DFT results

DFT (r2SCAN) run on CaBe2Ge2-type SmNi2As2 finished: resistivity at 300 K (a) = 27 μΩ cm, resistivity at 300 K (c) = 36 μΩ cm
DFT (r2SCAN) run on orthorhombic Li2CdSiO4 (Pmn2_1, no. 31), 300 K finished: median speed (heat carriers along the best direction) = 2.6 km/s, median lifetime (heat carriers along the best direction) = 19 ps
DFT (r2SCAN) run on tetragonal ZrPt2Ag (P4/mmm, no. 123) finished: volume = 17.2 Å³/atom
r2SCAN+rVV10 shifted to the HSE06 gap run on Tl3DyTm2Se6 (C2/m) (remark: 4f levels left out) finished: calculated onset above band gap = 1.34 eV, onset of direct absorption at 10 per μm = 3.41 eV, direct absorption at 589 nm = 0.00 per μm, efficiency of an ideal solar cell 0.5 μm thick by direct absorption = 3.0 %
r2SCAN + SOC run on tetragonal MnCoGa2 (P4/mmm, no. 123) finished: orbital moments (spins along a, Co) = 0.028 μB
DFT-PBEsol run on AgAlO2 (Pna21) finished: calculated smallest direct gap = 0.959 eV
DFT (r2SCAN) run on Tl5NpO6 (C2/m) finished: distance to the next valence band = 0.45 eV
r2SCAN+rVV10 run on orthorhombic NbPtTe5 (Cmcm, no. 63) finished: absorption of a small sphere in water (400 to 700 nm) = 13 μm²/μm³, absorption of a small sphere in water (700 to 1350 nm) = 5.7 μm²/μm³